Calculated properties

1. calcium yttrium vanadium oxide (CaYV2O6) (Pc): r²SCAN+U shifted to the HSE06 gap refractive index approximately perpendicular to (001) at a wavelength of 589 nm 2.33, refractive index along the b axis at 589 nm 4.07, RI at 589 nm (vibration direction 3° from a) 4.88